{"compound": "triclinic C28H22N4O2", "space_group": "P-1", "method": "HSE06", "calculated smallest valence-to-conduction band separation at the same k-point [eV]": 3.50, "calculated band gap with SOC [eV]": 3.48}
{"compound": "hexagonal Cl5Sb", "space_group": "P63/mmc", "method": "r2SCAN+rVV10", "calculated smallest valence-to-conduction band separation at the same k-point [eV]": 1.94, "calculated band gap with SOC [eV]": 1.92}
{"compound": "trigonal BaO6SnTe", "space_group": "P312", "method": "HSE06", "calculated smallest valence-to-conduction band separation at the same k-point [eV]": 4.74, "calculated band gap with SOC [eV]": 4.65, "ρ [g/cc]": 5.58, "decomposition energy (negative if stable) [meV per atom]": -41}
{"compound": "K2RuO3", "space_group": "P63/m", "method": "HSE06", "calculated smallest valence-to-conduction band separation at the same k-point [eV]": 3.39}
{"compound": "monoclinic LiO8", "space_group": "P2/m", "method": "HSE06", "calculated smallest valence-to-conduction band separation at the same k-point [eV]": 0.27}
{"compound": "orthorhombic Ca3MgTe4", "space_group": "Cmmm", "method": "HSE06", "calculated smallest valence-to-conduction band separation at the same k-point [eV]": 2.45}
{"compound": "monoclinic C8H6AgNO2", "space_group": "P21/c", "method": "HSE06", "calculated smallest valence-to-conduction band separation at the same k-point [eV]": 3.44, "calculated band gap with SOC [eV]": 3.37}
{"compound": "ZnCrSnF6", "space_group": "Cc", "method": "HSE06", "calculated smallest valence-to-conduction band separation at the same k-point [eV]": 3.86, "calculated band gap with SOC [eV]": 3.85}
{"compound": "AgCoCl4", "space_group": "P2/c", "method": "HSE06", "calculated smallest valence-to-conduction band separation at the same k-point [eV]": 1.33}
{"compound": "Na3TlF6", "space_group": "R-3", "method": "r2SCAN", "calculated smallest valence-to-conduction band separation at the same k-point [eV]": 4.34, "calculated band gap with SOC [eV]": 4.28}
{"compound": "FrTl(SeO4)2", "space_group": "R-3", "method": "r2SCAN", "calculated smallest valence-to-conduction band separation at the same k-point [eV]": 2.83, "calculated band gap with SOC [eV]": 2.67, "calculated Eg^dir (with SOC) [eV]": 2.78}
{"compound": "triclinic C16H24N2NiO14S2", "space_group": "P-1", "method": "r2SCAN+rVV10", "calculated smallest valence-to-conduction band separation at the same k-point [eV]": 1.49}